DFT-r2SCAN predicts that RbF·2H2O in Fmm2 has a cell volume of 710.4 Å³ and a number of atoms in the cell of 64. r2SCAN+U predicts that monoclinic LiCoAl₂O₅ in P2/m has a cell volume of 87.03 Å³ and a number of atoms in the cell of 9. MACE-MPA-0 (machine-learned potential) predicts that orthorhombic B₄PAsSb₂ in Amm2 has a cell volume (Z = 2) of 247.7 Å³. DFT-r2SCAN predicts that tetragonal Li₁₀Ti₂Ag₇ in I4/mmm has a cell volume (Z = 2) of 615.2 Å³ and a volume per atom of 16.19 Å³. DFT-PBEsol gives TiWC in I41md a cell volume (24 atoms) of 295.1 Å³. DFT-PBE predicts that L12 SnNi3 in Pm-3m has a cell volume of 51.88 Å³, a number of formula units Z of 1 and a volume per atom of 12.97 Å³. DFT-PBEsol predicts that tetragonal LaTaSi in P4/nmm has a cell volume of 133.1 Å³, a number of formula units Z of 2 and a volume per atom of 22.18 Å³. DFT-HSE06 gives BaRh2Sn in P63/mmc a cell volume (8 atoms) of 195.8 Å³ and a volume per atom of 24.48 Å³. DFT-r2SCAN gives triclinic Cu₂ZnSnS₃Se in P1 a cell volume (8 atoms) of 164.8 Å³ and a volume per atom of 20.59 Å³. r2SCAN+SOC gives tetragonal Y₆Pd₂LiHg₃ in I4mm a cell volume of 570.9 Å³ and a number of atoms in the cell of 24. DFT-PBE gives half-Heusler lithium zinc phosphide a cell volume (Z = 4) of 190.9 Å³ and a volume per atom of 15.91 Å³. r2SCAN+rVV10 predicts that Cs2LaLuS4 in P-3m1 has a cell volume (Z = 1) of 237.8 Å³ and a volume per atom of 29.72 Å³.